Simulation summary

At the PBEsol on HSE06 bands + SOC level, AlBN2 (P-4m2) shows a basal-plane hole mobility at 300 K of 106.3 cm²/Vs, a hole mobility parallel to c at T = 300 K of 65.81 cm²/Vs, a μ_p (∥ strained plane, avg., 300 K) of 106.3 cm²/Vs and a hole mobility μ_⊥ at 300 K (perpendicular to the strain plane) of 65.81 cm²/Vs.